Calculated properties

We ran DFT (r2SCAN) on hexagonal Ca3PtGa3Si2 (P-62m, no. 189) and found that its plasma frequency ωp is 3.42 eV, its root-mean-square Fermi velocity is 5.73 ×10⁵ m/s, its figure of merit ρ0λ is 26.1 ×10⁻¹⁶ Ω m², its lowest free-carrier plasma energy is 2.88 eV, its maximum plasma energy ħω_p is 3.66 eV and its ρλ along the most favorable axis is 23.6 ×10⁻¹⁶ Ω m².

When CoIr (P4/mmm) is calculated with DFT (r2SCAN), the plasma frequency ωp is 6.08 eV, the root-mean-square Fermi velocity is 4.27 ×10⁵ m/s, the figure of merit ρ0λ is 6.30 ×10⁻¹⁶ Ω m², the lowest free-carrier plasma energy is 4.76 eV, the maximum plasma energy ħω_p is 6.64 eV and the ρλ along the most favorable axis is 5.26 ×10⁻¹⁶ Ω m².

We ran DFT (r2SCAN) on YPd15In4 (P4/mmm) and found that its plasma frequency ωp is 3.68 eV, its root-mean-square Fermi velocity is 3.52 ×10⁵ m/s, its figure of merit ρ0λ is 15.1 ×10⁻¹⁶ Ω m², its lowest free-carrier plasma energy is 2.54 eV, its maximum plasma energy ħω_p is 4.13 eV and its ρλ along the most favorable axis is 12.2 ×10⁻¹⁶ Ω m².

When monoclinic ScZrTi2N4 (P2/m, no. 10) is calculated with DFT (r2SCAN), the plasma frequency ωp is 5.94 eV, the root-mean-square Fermi velocity is 6.24 ×10⁵ m/s, the figure of merit ρ0λ is 9.19 ×10⁻¹⁶ Ω m², the lowest free-carrier plasma energy is 5.86 eV, the maximum plasma energy ħω_p is 6.00 eV and the ρλ along the most favorable axis is 8.98 ×10⁻¹⁶ Ω m².

We ran DFT (r2SCAN) on cubic Hf3Zn (Pm-3m, no. 221) and found that its plasma frequency ωp is 3.22 eV, its root-mean-square Fermi velocity is 3.72 ×10⁵ m/s and its figure of merit ρ0λ is 19.9 ×10⁻¹⁶ Ω m².

When orthorhombic Sr2Au3Bi (Fmmm, no. 69) is calculated with DFT (r2SCAN), the plasma frequency ωp is 3.10 eV, the root-mean-square Fermi velocity is 5.72 ×10⁵ m/s, the figure of merit ρ0λ is 35.0 ×10⁻¹⁶ Ω m², the lowest free-carrier plasma energy is 0.78 eV, the maximum plasma energy ħω_p is 3.82 eV and the ρλ along the most favorable axis is 21.6 ×10⁻¹⁶ Ω m².

We ran DFT (r2SCAN) on Li4Pd2TlGe (P-4m2) and found that its plasma frequency ωp is 5.95 eV, its root-mean-square Fermi velocity is 7.67 ×10⁵ m/s, its figure of merit ρ0λ is 11.0 ×10⁻¹⁶ Ω m², its lowest free-carrier plasma energy is 5.46 eV, its maximum plasma energy ħω_p is 6.18 eV and its ρλ along the most favorable axis is 10.1 ×10⁻¹⁶ Ω m².

When trigonal Sr2IrGa6 (P-3m1, no. 164) is calculated with DFT (r2SCAN), the plasma frequency ωp is 3.77 eV, the root-mean-square Fermi velocity is 5.90 ×10⁵ m/s, the figure of merit ρ0λ is 21.6 ×10⁻¹⁶ Ω m², the lowest free-carrier plasma energy is 3.70 eV, the maximum plasma energy ħω_p is 3.81 eV and the ρλ along the most favorable axis is 21.3 ×10⁻¹⁶ Ω m².

When tetragonal Cu3MnSe4 (I-42m, no. 121) is calculated with DFT (r2SCAN), the plasma frequency ωp is 4.13 eV, the root-mean-square Fermi velocity is 4.46 ×10⁵ m/s, the figure of merit ρ0λ is 15.6 ×10⁻¹⁶ Ω m², the lowest free-carrier plasma energy is 4.08 eV, the maximum plasma energy ħω_p is 4.15 eV and the ρλ along the most favorable axis is 15.2 ×10⁻¹⁶ Ω m².

When rhombohedral La6RuIr2Pt (R3, no. 146) is calculated with DFT (r2SCAN), the plasma frequency ωp is 2.46 eV, the root-mean-square Fermi velocity is 4.05 ×10⁵ m/s, the figure of merit ρ0λ is 34.1 ×10⁻¹⁶ Ω m², the lowest free-carrier plasma energy is 2.35 eV, the maximum plasma energy ħω_p is 2.67 eV and the ρλ along the most favorable axis is 29.9 ×10⁻¹⁶ Ω m².

We ran r2SCAN+rVV10 on cubic CuPd5Te8 (F-43m, no. 216) and found that its plasma frequency ωp is 3.23 eV, its root-mean-square Fermi velocity is 4.05 ×10⁵ m/s and its figure of merit ρ0λ is 20.5 ×10⁻¹⁶ Ω m².

When tetragonal ThCoBN (P4/nmm, no. 129) is calculated with DFT (r2SCAN), the plasma frequency ωp is 4.59 eV, the root-mean-square Fermi velocity is 5.33 ×10⁵ m/s, the figure of merit ρ0λ is 12.8 ×10⁻¹⁶ Ω m², the lowest free-carrier plasma energy is 4.14 eV, the maximum plasma energy ħω_p is 5.37 eV and the ρλ along the most favorable axis is 9.46 ×10⁻¹⁶ Ω m².

We ran DFT (r2SCAN) on orthorhombic CaAg3Zn2 (Cmcm, no. 63) and found that its plasma frequency ωp is 5.28 eV, its root-mean-square Fermi velocity is 7.88 ×10⁵ m/s, its figure of merit ρ0λ is 14.7 ×10⁻¹⁶ Ω m², its lowest free-carrier plasma energy is 3.86 eV, its maximum plasma energy ħω_p is 6.03 eV and its ρλ along the most favorable axis is 11.5 ×10⁻¹⁶ Ω m².

We ran DFT (r2SCAN) on tetragonal Y5RuAu4 (P4/mmm, no. 123) and found that its plasma frequency ωp is 4.67 eV, its root-mean-square Fermi velocity is 5.69 ×10⁵ m/s, its figure of merit ρ0λ is 13.9 ×10⁻¹⁶ Ω m², its lowest free-carrier plasma energy is 4.47 eV, its maximum plasma energy ħω_p is 4.76 eV and its ρλ along the most favorable axis is 12.7 ×10⁻¹⁶ Ω m².

We ran DFT (r2SCAN) on tetragonal FePt12Cu3 (P4/mmm, no. 123) and found that its plasma frequency ωp is 4.92 eV, its root-mean-square Fermi velocity is 3.89 ×10⁵ m/s, its figure of merit ρ0λ is 9.30 ×10⁻¹⁶ Ω m², its lowest free-carrier plasma energy is 4.63 eV, its maximum plasma energy ħω_p is 5.05 eV and its ρλ along the most favorable axis is 8.68 ×10⁻¹⁶ Ω m².

We ran DFT (r2SCAN) on orthorhombic Zr2Cu3Ga (Fmmm, no. 69) and found that its plasma frequency ωp is 4.25 eV, its root-mean-square Fermi velocity is 3.99 ×10⁵ m/s, its figure of merit ρ0λ is 11.5 ×10⁻¹⁶ Ω m², its lowest free-carrier plasma energy is 3.02 eV, its maximum plasma energy ħω_p is 5.95 eV and its ρλ along the most favorable axis is 5.96 ×10⁻¹⁶ Ω m².